Compound	Space group	Case	experiment	Functional	Remark	Result
CdInSbTe	R3m	Cd on In's site	-	HSE06	-	(0/−) charge transition level above the VBM 0.03 eV; (0/−) charge transition level below the CBM 0.78 eV
AlPS4 (aluminum thiophosphate)	P-42c, No. 112	beryllium atom occupying an aluminum lattice site	-	HSE06	further charges may be stable	(0/−) charge transition level above the VBM 0.68 eV; (0/−) charge transition level below the CBM 3.05 eV
La2OSeF2	R-3m, No. 166	lanthanum vacancy, 6c lattice site at (0, 0, 0.13) in reduced coordinates	-	DD-RSH-CAM	further charges may be stable	(+/3−) charge transition level above the VBM 1.55 eV; (+/3−) charge transition level below the CBM 2.96 eV
M'-lutetium tantalate	P2/c, No. 13	magnesium atom occupying a lutetium lattice site	-	HSE06	further charges may be stable	(+/0) charge transition level above the VBM 0.12 eV; (+/0) charge transition level below the CBM 5.63 eV; (0/−) charge transition level above the VBM 0.64 eV; (0/−) charge transition level below the CBM 5.12 eV
3C-silicon carbide	F-43m, No. 216	boron atom occupying a carbon lattice site	SiC (3C, F-43m): defect level above the valence band 0.3 eV (for B, acceptor, shallow level)	r2SCAN	-	(+/0) charge transition level above the VBM -0.01 eV; (0/−) charge transition level above the VBM 0.41 eV
HfO2	Pca21	F on O's site next to Sr on Hf's site	-	PBE0	-	(−/3−) charge transition level above the VBM 6.14 eV
Cu2In2TeS3	C2, No. 5	copper vacancy	-	DD-RSH-CAM	-	(0/−) charge transition level above the VBM 0.04 eV; (0/−) charge transition level below the CBM 1.29 eV
amorphous Al2HfO5	-	cobalt interstitial, average over sites	-	HSE06	this method failed its lab check; a learned potential made the glass; often metastable	(4+/3+) charge transition level above the VBM -0.08 eV; (4+/3+) charge transition level below the CBM 5.81 eV
ordered Mg0.5Cd0.5Te	I-42d, No. 122	tellurium on the cadmium site	-	HSE06	further charges may be stable	(2+/+) charge transition level above the VBM 0.32 eV; (2+/+) charge transition level below the CBM 2.13 eV; (+/0) charge transition level above the VBM 0.66 eV; (+/0) charge transition level below the CBM 1.79 eV; (0/2−) charge transition level above the VBM 1.74 eV; (0/2−) charge transition level below the CBM 0.71 eV
tetragonal silver gallium sulfide	-	interstitial sulfur	-	r²SCAN with HSE06 band edges	-	(+/0) charge transition level above the VBM 0.59 eV; (+/0) charge transition level below the CBM 1.66 eV
β-silicon nitride	-	aluminum-carbon pair (Al_Si–C_Si)	-	r2SCAN	-	(0/−) charge transition level above the VBM 0.88 eV; (−/2−) charge transition level above the VBM 3.86 eV; (2−/3−) charge transition level above the VBM 4.11 eV
MgGeTeO6	P-31c, No. 163	nitrogen atom occupying an oxygen lattice site	-	r²SCAN with HSE06 band edges	-	(3+/2+) charge transition level above the VBM 1.02 eV; (3+/2+) charge transition level below the CBM 3.71 eV; (0/−) charge transition level above the VBM 3.17 eV; (0/−) charge transition level below the CBM 1.56 eV
Li2CaGeO4 (lithium calcium germanate)	I-42m, No. 121	lithium vacancy	-	HSE06	further charges may be stable	(+/0) charge transition level above the VBM 0.61 eV; (+/0) charge transition level below the CBM 5.57 eV; (0/−) charge transition level above the VBM 0.83 eV; (0/−) charge transition level below the CBM 5.35 eV
wurtzite ZnO	P63mc	Li on Zn's site next to N on O's site	-	PBE0	at or just beyond a band edge in HSE06	(−/2−) charge transition level above the VBM 3.21 eV; (−/2−) charge transition level below the CBM 0.01 eV
amorphous La2O3	-	gadolinium atom occupying a lanthanum site, average over sites	-	r2SCAN	the same calculation in HSE06 failed its lab check; a learned potential made the glass	(+/0) charge transition level above the VBM 0.08 eV; (0/−) charge transition level above the VBM 3.29 eV
ordered Cd0.25Zn0.75O	Pmn2_1, No. 31	interstitial zinc	-	DD-RSH-CAM	further charges may be stable	(2+/+) charge transition level above the VBM 3.02 eV; (2+/+) charge transition level below the CBM 0.09 eV; (+/0) charge transition level above the VBM 3.09 eV; (+/0) charge transition level below the CBM 0.02 eV